Task: estimate the DFT-LDA result for CsRb3Cd2Pb2 in Pm (remark: doubtful: the result may owe much to the strain of another method's geometry).
Answer: calculated band gap 0.00 eV

Task: estimate the HSE06 hybrid DFT result for La3ThO5N in P-3m1.
Answer: calculated band gap 3.87 eV